According to PBEsol, Au2 Sb2 Sn1 [R3̄m, rhombohedral] has a unit cell volume (hexagonal axes, 15 atoms) of 352.2 Å³.
At the r2SCAN level, BeCd3TeSe3 [R3m] shows a unit cell volume (hexagonal axes) of 647.7 Å³ and a number of atoms in the cell of 24.
According to HSE06, La4AsPTe2 [Pmm2] has a unit cell volume (8 atoms) of 248.8 Å³ and a volume per atom of 31.10 Å³.
At the rigid-ion Morse (force field) level, ZnO [F-43m] shows a unit cell volume of 93.25 Å³ and a number of formula units Z of 4.
According to PBE, Pr2CoZrO6 [Fm-3m] has a unit cell volume (Z = 4) of 496.1 Å³.
At the r2SCAN level, Na3 O3 Rb1 Sn1 [P2₁, monoclinic] shows a unit cell volume (Z = 2) of 335.7 Å³.
At the r2SCAN level, Sb1 Te3 Th4 [P4/mmm, tetragonal] shows a unit cell volume (8 atoms) of 230.7 Å³.
At the optB86b-vdW level, Th2BiN2 [I4/mmm] shows a unit cell volume (10 atoms) of 230.0 Å³ and a volume per atom of 23.00 Å³.
At the r2SCAN+rVV10 level, C₁₀H₁₁Cl₅N₂Re [P2₁/m, monoclinic] shows a unit cell volume (58 atoms) of 723.3 Å³ and a volume per atom of 12.47 Å³.
According to PBEsol, Ba2Tl2O5 [Ima2] has a unit cell volume (Z = 4) of 646.3 Å³.
At the r2SCAN level, O9 Sr3 Ta2 Zr1 [P3̄m1, trigonal] shows a unit cell volume of 202.2 Å³ and a number of formula units Z of 1.
According to GFN1-xTB (tight binding), zinc blende SiGe has a unit cell volume of 185.1 Å³ and a number of formula units Z of 4.